r2SCAN+rVV10 shifted to the HSE06 gap gives Sr4SbPBr2 (space group P2/m) a refractive index at long wavelengths of 2.36, an electronic permittivity of 5.57, a refractive index at 589 nm of 2.78, a birefringence at long wavelengths of 0.048, a birefringence at 589 nm of 0.289 and an onset of direct absorption at 1 per μm of 1.68 eV.
r2SCAN+rVV10 shifted to the HSE06 gap predicts that CsPbErBr$_6$ (space group P312) has a refractive index at long wavelengths of 1.83, an electronic permittivity of 3.34, a refractive index at 589 nm of 1.88, a birefringence at long wavelengths of 0.039, a birefringence at 589 nm of 0.047 and a Abbe number of 22.